Sm$_2$O$_2$CN$_2$ (space group No. 164), Mg atom occupying a Sm lattice site / r2SCAN with HSE06 band edges (remark: further charges may be stable) / number of unpaired electrons outside 4f shells in charge state 0: 1 / number of unpaired electrons outside 4f shells in charge state -1: 0.00
2H-MoS2 (space group P63/mmc), Er on Mo's site / r2SCAN+rVV10 with HSE06 band edges (remark: further charges may be stable) / number of unpaired electrons outside 4f shells in charge state 0: 1
Tb2S3 (space group Pnma), Cr on Tb's site, site 4c at 0.19 0.25 0.5 / r2SCAN with HSE06 band edges / number of unpaired electrons outside 4f shells in charge state +2: 3
monoclinic Tb3ONSe2 (space group C2/m), point defect Zr_Tb, site multiplicity 4, Wyckoff letter i, coordinates 0.39, 0, 0.06 / r2SCAN with HSE06 band edges (remark: further charges may be stable) / number of unpaired electrons outside 4f shells in charge state +1: 0.00 / number of unpaired electrons outside 4f shells in charge state 0: 1